Q: What does r2SCAN+rVV10 give for the (100) facet of Ag2HgGeTe2Se2 (C2) (Ag termination above Te, from the bulk band edges)?
A: The surface ionization energy is 4.91 eV.

Task: estimate the HSE06 hybrid DFT result for LaZnSn2Si (I4mm).
Answer: density of states within about 0.2 eV of the Fermi level 0.357 states/eV per atom

Task: estimate the MACE-MPA-0 (machine-learned potential) result for Nb3Au2 (I4/mmm) (+1.2% (001) biaxial strain).
Answer: lowest optical phonon at the zone centre (negative if imaginary) 86.72 cm⁻¹

Q: What does r2SCAN+U give for thallium nickelate (TlNiO3) (Pnma)?
A: The plasma frequency is 2.14 eV, the rms Fermi velocity is 3.70 ×10⁵ m/s, the resistivity times mean free path is 41.7 ×10⁻¹⁶ Ω m², the lowest plasma frequency is 2.09 eV, the highest plasma frequency is 2.20 eV and the resistivity times mean free path along best axis is 40.4 ×10⁻¹⁶ Ω m².

Task: estimate the r2SCAN meta-GGA result for Sr6CdHf(BO3)6 (R-3) (remark: without LO-TO splitting).
Answer: highest zone-center phonon frequency 1339 cm-1

Q: What does r2SCAN meta-GGA give for BaAuZn2Ga (Imm2)?
A: The wavelength (dip in reflectance) is 550 nm and the reflectance (dip in reflectance) is 60 %.

Q: What does HSE06 hybrid DFT give for Gd3InO6 (R-3)?
A: The formation energy is -3.07 eV/atom.

Q: What does r2SCAN meta-GGA give for KNbS2 (P6_3/mmc)?
A: The rms displacement along one axis at 298 K (K) is 0.108 Å, the rms displacement along one axis at 298 K (Nb) is 0.063 Å and the rms displacement along one axis at 298 K (S) is 0.075 Å.

Q: What does HSE06 + spin-orbit coupling give for electrons in LuBi2O4Cl (P4/mmm)?
A: The Seebeck coefficient at 300 K (doping 1e+18 per cm³) is -344 μV/K, the Seebeck coefficient at 300 K (doping 1e+19 per cm³) is -161 μV/K and the Seebeck coefficient at 300 K (doping 1e+20 per cm³) is -46 μV/K.

Task: estimate the r2SCAN meta-GGA result for the (111) facet of TiSn2O4 (P4_2/mbc) (O termination above O (out of SnO), Sn (out of SnO) and Sn).
Answer: surface energy 0.57 J/m2

Task: estimate the ensemble Monte Carlo (on r2SCAN's valleys corrected by HSE06, with an input set by hand) result for Ruddlesden-Popper strontium orthotitanate (bands: hse06, direction: fastest, kelvin: 300, field: 300, length: 50, mass: 1.0) (remark: with an input chosen by hand, still rising where the simulation ends).
Answer: maximum drift velocity of electrons 0.79 10⁷ cm/s

Task: estimate the SevenNet-0 (machine-learned potential) result for FeSc2Si2 (Immm).
Answer: bulk modulus 113 GPa

Q: What does r2SCAN+U, by a search for non-collinear orders give for MnRu2O6 (P-31m)?
A: The net moment with spins free to turn is 1.00 μB per formula unit.

Task: estimate the r2SCAN meta-GGA result for the 119Sn Mössbauer spectrum of ordered PdSn0.75Ge0.25 (Pm).
Answer: mean isomer shift against CaSnO3 or SnO2 1.95 mm/s

Q: What does PET-OMAD-S+D3(BJ) (machine-learned potential) give for TlSiS3 (P-31m) (+1.5% (0001) biaxial strain)?
A: The volume is 21.2 Å³/atom.

Q: What does r2SCAN with HSE06 band edges give for a substitutional N impurity at the O site in rubidium lanthanum tungstate (RbLaW2O8) (C2/m) (most favourable growth environment for this defect, position 4i, (x, y, z) = (0.49, 0, 0.65)) (remark: further charges may be stable)?
A: The formation energy with Fermi level in mid gap is 2.12 eV.

Task: estimate the HSE06 hybrid DFT result for FeSbTe (P2_1/c).
Answer: calculated smallest direct gap 1.079 eV and hole mass (harmonic mean over directions) 0.434 m_e

Q: What does r2SCAN meta-GGA give for Ga5As3Se3 (Pmm2)?
A: The volume is 24.1 Å³/atom.

Q: What does MACE-MPA-0 (machine-learned potential) give for MoRuCo (P2_1/m)?
A: The volume is 13.3 Å³/atom.

Q: What does r2SCAN+rVV10 give for the PbSe(110)/rhombohedral CuAlO2(01-12) interface?
A: The work of separation is 0.80 J/m², the shortest distance across is 2.63 Å and the interface dipole is -0.07 eV.

Q: What does r2SCAN+rVV10 shifted to the HSE06 gap give for RbCuMnTe2 (I-4m2)?
A: The refractive index at long wavelengths is 2.53, the electronic permittivity is 6.41, the refractive index at 589 nm is 2.78, the birefringence at long wavelengths is 0.119, the birefringence at 589 nm is 0.188 and the onset of direct absorption at 1 per μm is 2.62 eV.

Q: What does r2SCAN with HSE06 band edges give for V on Ge's site in Ca2GeSiN4 (I-4)?
A: The transition level above valence band (-2/-3) is 4.98 eV and the transition level below conduction band (-2/-3) is 0.03 eV.

Q: What does r2SCAN+rVV10 give for amorphous Si27Te37Se26S10 (remark: a learned potential made the glass)?
A: The density is 3.872 g/cm³, the Young's modulus is 13.2 GPa, the mean coordination is 2.57, the mean bond length is 2.413 Å and the formation energy is -0.225 eV/atom.

Task: estimate the r2SCAN meta-GGA result for TaWB2 (Amm2).
Answer: reflectance (450 nm) 47 %, reflectance (550 nm) 53 %, reflectance (633 nm) 56 % and reflectance (650 nm) 58 %